{"formula": "trigonal MnTaTe₂", "sg": "P3m1, No. 156", "case": "j: 0.72, double counting: fixed, bands: r2scan, kelvin: 600", "xc": "r²SCAN+DMFT at 600 K with J = 0.72 eV and a fixed double counting, paramagnetic", "paramagnet's gap by DMFT [eV]": 0.0, "paramagnet's largest lasting local moment along one axis by DMFT [μB]": 1.79, "largest instantaneous local moment along one axis by DMFT [μB]": 2.48}
{"formula": "hexagonal Mn₄B₃N", "sg": "P6̄m2, No. 187", "case": "double counting: fixed, bands: pbesol, kelvin: 600", "xc": "PBEsol+DMFT at 600 K with a fixed double counting, paramagnetic", "paramagnet's gap by DMFT [eV]": 0.0, "mass enhancement by DMFT": 1.38, "electronic heat capacity coefficient γ by DMFT, per formula unit [mJ/(mol K²)]": 16.4, "lasting local moment by DMFT [μB]": 0.26, "largest instantaneous local moment along one axis by DMFT [μB]": 1.91}
{"formula": "rhombohedral Li₂CaTi₃Sb₂Te₃", "sg": "R3m, No. 160", "case": "double counting: fixed, bands: r2scan, kelvin: 600", "xc": "r²SCAN+DMFT at 600 K with a fixed double counting, paramagnetic", "paramagnet's gap by DMFT [eV]": 0.0, "paramagnet's largest lasting local moment along one axis by DMFT [μB]": 0.98, "largest instantaneous local moment along one axis by DMFT [μB]": 1.78}
{"formula": "tetragonal Li₃Co₂Pt₇Ga₄", "sg": "P4/nmm, No. 129", "case": "double counting: fixed, bands: r2scan, kelvin: 600", "xc": "r²SCAN+DMFT at 600 K with a fixed double counting, paramagnetic", "paramagnet's gap by DMFT [eV]": 0.0, "paramagnet's largest lasting local moment along one axis by DMFT [μB]": 1.22, "largest instantaneous local moment along one axis by DMFT [μB]": 1.75}
{"formula": "monoclinic K₅Ti₆Te₁₂", "sg": "Cm, No. 8", "xc": "PBEsol+DMFT at 600 K with a fixed double counting, paramagnetic", "paramagnet's gap by DMFT [eV]": 0.0, "mass enhancement by DMFT": 1.67, "electronic heat capacity coefficient γ by DMFT, per formula unit [mJ/(mol K²)]": 116.7, "largest instantaneous local moment along one axis by DMFT [μB]": 1.64, "paramagnet's largest lasting local moment along one axis by DMFT [μB]": 0.61}
{"formula": "monoclinic CoPd₅Pb₂Bi₂Se₄", "sg": "C2, No. 5", "case": "double counting: fixed, bands: pbesol, kelvin: 600", "xc": "PBEsol+DMFT at 600 K with a fixed double counting, paramagnetic", "paramagnet's gap by DMFT [eV]": 0.0, "mass enhancement by DMFT": 1.72, "electronic heat capacity coefficient γ by DMFT, per formula unit [mJ/(mol K²)]": 18.7, "paramagnet's largest lasting local moment along one axis by DMFT [μB]": 0.83, "largest instantaneous local moment along one axis by DMFT [μB]": 1.55}
{"formula": "orthorhombic NiVTe₂", "sg": "Pmna, No. 53", "case": "double counting: fixed, bands: pbesol, kelvin: 600", "xc": "PBEsol+DMFT at 600 K with a fixed double counting, paramagnetic", "paramagnet's gap by DMFT [eV]": 0.0, "mass enhancement by DMFT": 1.70, "electronic heat capacity coefficient γ by DMFT, per formula unit [mJ/(mol K²)]": 11.8, "paramagnet's largest lasting local moment along one axis by DMFT [μB]": 0.90, "largest instantaneous local moment along one axis by DMFT [μB]": 2.15}
{"formula": "tetragonal V₂CoC₂", "sg": "I4/mmm, No. 139", "case": "j: 0.4, double counting: fixed, bands: pbesol, kelvin: 600", "xc": "PBEsol+DMFT at 600 K with J = 0.4 eV and a fixed double counting, paramagnetic", "paramagnet's gap by DMFT [eV]": 0.0, "mass enhancement by DMFT": 2.01, "electronic heat capacity coefficient γ by DMFT, per formula unit [mJ/(mol K²)]": 32.6, "paramagnet's largest lasting local moment along one axis by DMFT [μB]": 0.55, "largest instantaneous local moment along one axis by DMFT [μB]": 1.67}